Computed values

| formula | symmetry | method | energy above hull [meV/atom] | cohesive energy [eV/atom] | states at Fermi level [per eV per atom] | unenhanced Sommerfeld coefficient [mJ/(mol K²)] | density [g/cm³] | formation energy with spin-orbit coupling [eV/atom] |
|---|---|---|---|---|---|---|---|---|
| orthorhombic NbSn | Cmcm | r2SCAN | 70 | 4.94 | 0.47 | 2.24 | 8.53 | -0.100 |